DFT results

At the r²SCAN level, a crystal of WS2 with tantalum doping of 10^19.25 per cm³, thermally annealed at 425 °C following 800 °C growth at anion share 0.7 under hydrogen at 10^−3.5 bar (remark: hydrogen from H2 or its compound with the anion, whichever gives it the lower chemical potential; an upper limit) shows a log₁₀ of the charge carried by compensating defects in e per cm³ of 12.